{"formula": "YbOBr", "sg": "P4/nmm", "case": "sheet, 2 layers", "xc": "r2SCAN+D3(BJ)", "remark": "doubtful", "nearest-neighbor distance averaged over all atoms [angstrom]": 2.501, "thickness between the outermost atoms [angstrom]": 14.09, "mean interlayer d-spacing [angstrom]": 8.468}
{"formula": "monoclinic CoNi3Mn2", "sg": "P2/m", "case": "in the CoNi3Al2 lattice", "xc": "PBEsol", "nearest-neighbor distance averaged over all atoms [angstrom]": 2.458, "mean Mn-site bond distance (CN = 11) [angstrom]": 2.501}
{"formula": "Mo2S3Te", "case": "sheet", "xc": "r2SCAN", "nearest-neighbor distance averaged over all atoms [angstrom]": 2.455, "thickness between the outermost atoms [angstrom]": 3.479, "a-axis lattice constant [angstrom]": 3.274, "unit-cell edge length b [angstrom]": 5.636, "mean Mo-site bond distance (CN = 6) [angstrom]": 2.488}
{"formula": "orthorhombic Ti2Mo5Co", "sg": "Pmmm", "case": "+3% uniaxial deformation along [100], cell otherwise fixed", "xc": "PBEsol", "nearest-neighbor distance averaged over all atoms [angstrom]": 2.643, "shortest Co–X distance (X in the first shell) [angstrom]": 2.616, "longest Co bond length in the first coordination shell [angstrom]": 3.205}
{"formula": "Co2Ag2Cu3", "sg": "C2/m", "case": "(001) surface, 11.8 Å film", "xc": "PBEsol", "nearest-neighbor distance averaged over all atoms [angstrom]": 2.454, "slab thickness between the outermost nuclei [angstrom]": 10.80, "shortest interatomic distance d_min [angstrom]": 2.277}
{"formula": "rhombohedral ordered Cd0.8Zn0.2O(11-20) surface", "sg": "R3m", "case": "5.2 Å thick", "xc": "PBEsol", "nearest-neighbor distance averaged over all atoms [angstrom]": 2.034, "slab thickness between the outermost nuclei [angstrom]": 3.624, "shortest interatomic distance d_min [angstrom]": 1.845}
{"formula": "monoclinic Ca2RuRhO6(110) surface", "sg": "C2/m", "case": "5.9 Å thick", "xc": "PBEsol", "nearest-neighbor distance averaged over all atoms [angstrom]": 1.950, "slab thickness between the outermost nuclei [angstrom]": 5.209, "shortest interatomic distance d_min [angstrom]": 1.803}
{"formula": "rhombohedral Pb2CdSnTe4(11-20) surface", "sg": "R3m", "case": "11.2 Å thick", "xc": "HSE06", "nearest-neighbor distance averaged over all atoms [angstrom]": 2.946, "slab thickness between the outermost nuclei [angstrom]": 9.556, "shortest interatomic distance d_min [angstrom]": 2.756}
{"formula": "monoclinic ordered Hf0.75Ti0.25Se2", "sg": "P2/m", "case": "ultrathin sheet, 1 monolayer", "xc": "HSE06+D3", "nearest-neighbor distance averaged over all atoms [angstrom]": 2.615, "thickness between the outermost atoms [angstrom]": 3.168, "a-axis lattice constant [angstrom]": 3.696, "unit-cell edge length b [angstrom]": 12.79}
{"formula": "tetragonal MnPd5P", "sg": "P4/mmm", "case": "in the MnNi5P lattice", "xc": "PBEsol", "nearest-neighbor distance averaged over all atoms [angstrom]": 2.292, "average Pd-site bond length (first coordination sphere) [angstrom]": 2.391}
{"formula": "rhombohedral Ge3Si4C3", "sg": "R3m", "case": "in the Sn3Si4C3 lattice", "xc": "r2SCAN", "nearest-neighbor distance averaged over all atoms [angstrom]": 2.076, "average Ge-site bond length (first coordination sphere) [angstrom]": 2.314}
{"formula": "cubic V3Mn(110) surface", "sg": "Fm-3m", "case": "6.1 Å thick", "xc": "r2SCAN", "nearest-neighbor distance averaged over all atoms [angstrom]": 2.463, "slab thickness between the outermost nuclei [angstrom]": 4.267, "shortest interatomic distance d_min [angstrom]": 2.399}
{"formula": "TiW2NbO8", "case": "(010)-oriented film, ~10 Å thick, indexed on the ordered crystal's axes, outermost O replaced by S", "xc": "PBEsol", "nearest-neighbor distance averaged over all atoms [angstrom]": 1.973, "thickness between the outermost atoms [angstrom]": 10.91, "shortest interatomic distance between a substituted site and the remainder of the film [angstrom]": 2.304}
{"formula": "tetragonal MgHf4In5(101) surface", "sg": "P4/mmm", "case": "9.2 Å thick", "xc": "r2SCAN", "nearest-neighbor distance averaged over all atoms [angstrom]": 3.004, "slab thickness between the outermost nuclei [angstrom]": 8.301, "shortest interatomic distance d_min [angstrom]": 2.889}
{"formula": "monoclinic CoAg2Sn4", "sg": "C2/m", "case": "in the PdAg2Sn4 lattice", "xc": "r2SCAN", "nearest-neighbor distance averaged over all atoms [angstrom]": 2.683, "mean Co-site bond distance (CN = 8) [angstrom]": 2.687}